DFT results

formula	symmetry	method	remark	result
CoLiO4	No. 65	DFT-PBEsol	-	lattice parameter a 6.355 Å; lattice parameter b 6.398 Å; cell parameter along the c axis 2.749 Å; calculated density 3.858 g/cm³; average distance from each atom to its closest neighbor 1.802 Å; mean bond length at the Li site for 6-fold coordination 1.997 Å
Ca3MgO4	P4/mmm	DFT-PBE	-	calculated bandgap 3.89 eV
BaMn2O4	No. 14	r2SCAN+U+rVV10	-	maximum local magnetic moment 3.22 μ_B; saturation magnetisation μ_0M_s 0.00 T; energy gain of the FM state over the most stable alternative spin configuration -84 meV per magnetic atom
3R-calcium digermanide	-	DFT-PBEsol	doubtful	intraband plasma frequency ωp (E ∥ ab) 1.959 eV